DFT results

* KNa3H4 (potassium sodium hydride) (Pm-3m, No. 221): PBEsol+D3 unit cell volume 126.6 Å³, number of formula units Z 1
* fcc Co: PET-OMat-S (machine-learned potential) unit cell volume 43.47 Å³, number of atoms in the cell 4
* Ta2NbSe2Te4 (Cm): PBE+D3(BJ) unit cell volume (18 atoms) 423.2 Å³, volume per atom 23.51 Å³
* CsV3Br12 (cesium vanadium bromide) (R3c, No. 161): r2SCAN+U+rVV10 unit cell volume (hexagonal axes, 96 atoms) 4250 Å³, volume per atom 44.27 Å³
* NiWTe (nickel tungsten telluride) (P3m1, No. 156): optB88-vdW unit cell volume 54.48 Å³, number of atoms in the cell 3
* Cr3Os5B2 (chromium osmium boride) (P4/mbm, No. 127): DFT-PBE unit cell volume 248.2 Å³, number of atoms in the cell 20
* Sc2V2SiGe (I4mm, No. 107): PET-OMat-S (machine-learned potential) unit cell volume (12 atoms) 202.6 Å³
* NaAgAl2Se4 (I-4): B1WC unit cell volume (Z = 2) 398.5 Å³, volume per atom 24.91 Å³
* TaMoCN (R3m, No. 160): DFT-PBEsol unit cell volume (hexagonal axes, Z = 3) 127.7 Å³
* Tm4As3Se (I4/mmm, No. 139): DFT-r2SCAN unit cell volume 369.9 Å³, number of atoms in the cell 16, volume per atom 23.12 Å³
* Li2MoO4 (lithium molybdenum oxide) (Fd-3m, No. 227): LAK unit cell volume (Z = 8) 602.2 Å³, volume per atom 10.75 Å³
* CsRb2OsO4 (cesium rubidium osmium oxide) (I-4m2, No. 119): DFT-r2SCAN unit cell volume (Z = 2) 339.4 Å³
* ZrCrNi4 (F-43m): DFT-r2SCAN unit cell volume (Z = 4) 308.2 Å³
* YAg2Al2 intermetallic (I4/mmm, No. 139): PET-MAD-S 1.6 (machine-learned potential) unit cell volume (Z = 2) 198.9 Å³
* TiSe2 (titanium selenide) (P4_2/mnm, No. 136): GFN1-xTB (tight binding) (remark: doubtful: it relaxed to a cell whose proportions differ from the given one's by over 8%) unit cell volume (6 atoms) 126.6 Å³
* Sc2Zn4AlGa3 intermetallic (C222, No. 21): PET-OMat-S (machine-learned potential) unit cell volume (20 atoms) 350.0 Å³
* Sm6MoO12 (samarium molybdenum oxide) (R-3, No. 148): DFT-r2SCAN unit cell volume (hexagonal axes) 825.4 Å³, number of formula units Z 3
* In2GaAlO6 (indium gallium aluminum oxide) (R3, No. 146): DFT-PBEsol unit cell volume (hexagonal axes) 319.4 Å³, number of formula units Z 3, volume per atom 10.65 Å³
* gamma-Mg2SiO4: PBE+D3 unit cell volume (Z = 8) 539.2 Å³
* HfPt5Al4 intermetallic (P4/mmm, No. 123): vdW-DF2 unit cell volume 165.3 Å³, number of formula units Z 1, volume per atom 16.53 Å³
* Hf4BN2 (C2/m, No. 12): DFT-r2SCAN unit cell volume (14 atoms) 196.8 Å³
* CsAsO2 (C2/c, No. 15): r2SCAN+rVV10 unit cell volume (16 atoms) 338.9 Å³
* WTeO6 (P6/mmm): DFT-r2SCAN unit cell volume (Z = 3) 350.8 Å³
* Ba13Sn8Si6As22 (I-42m, No. 121): r2SCAN+rVV10 unit cell volume 2860 Å³, number of atoms in the cell 98